DFT results

| formula | system | method | remark | result |
|---|---|---|---|---|
| scheelite NbLaO4 | (001) surface plane, terminated by 2 O, with LaNb beneath, from the bulk band edges | r2SCAN | - | E_vac − E_CBM 2.66 eV |
| 1T-HfSe2 | electron self-trapping | r2SCAN+rVV10 | no self-trapped carrier was found | trapping energy E_trap 0.00 eV |